compound; space group; system; theory; result; lab value
Hf₂Ni₃P₃; Pnma; -; r2SCAN meta-GGA; theoretical band gap with spin-orbit coupling 0.00 eV; -
RuIr₂Ga₄; I4/mmm; -; r2SCAN meta-GGA; theoretical band gap with spin-orbit coupling 0.00 eV; -
SrFe₄Sb₁₂; Im-3; -; r2SCAN meta-GGA; theoretical band gap with spin-orbit coupling 0.00 eV; band gap = 0 eV (filled skutterudite, a metal, no gap)
NaCl-type NpP; -; -; r2SCAN meta-GGA; theoretical band gap with spin-orbit coupling 0.00 eV; -
SnP₄; P2₁/c; -; HSE06 hybrid DFT; theoretical band gap with spin-orbit coupling 0.00 eV; -
ScHf₂Ni₄Ge₂Si₂; Immm; -; r2SCAN meta-GGA; theoretical band gap with spin-orbit coupling 0.00 eV; -
SrZrPd₂Sb₂; P-3m1; -; HSE06 hybrid DFT; theoretical band gap with spin-orbit coupling 0.00 eV; -
Zn₀.₂₅₅Cd₀.₇₄₅S; F-43m; random mixed crystal; HSE06 hybrid DFT; "theoretical band gap with spin-orbit coupling 2.30 eV; theoretical gap bowing 0.58 eV"; -
Y₄BiSeS₂; P2/m; -; r2SCAN meta-GGA; theoretical band gap with spin-orbit coupling 0.00 eV; -
PtAlO2; P63/mmc; -; HSE06 hybrid DFT; theoretical band gap with spin-orbit coupling 0.00 eV; -
VO₂Te; C2/m; -; r2SCAN+U+rVV10; theoretical band gap with spin-orbit coupling 0.00 eV; -
IrV2Te6; C2/m; -; r2SCAN meta-GGA; theoretical band gap with spin-orbit coupling 0.00 eV; -
CaAg₂TeSe₄; Imma; -; HSE06 hybrid DFT; theoretical band gap with spin-orbit coupling 0.00 eV; -
Hf2NiGe2; C2/m; -; r2SCAN meta-GGA; theoretical band gap with spin-orbit coupling 0.00 eV; -
Ba₅PtTi₂₄O₅₄; Pmm2; -; HSE06 hybrid DFT; theoretical band gap with spin-orbit coupling 3.02 eV; -
Mg₀.₇₅Zn₀.₂₅Te; P6₃mc; random mixed crystal; HSE06 hybrid DFT; "theoretical band gap with spin-orbit coupling 2.70 eV; theoretical gap bowing 0.85 eV"; -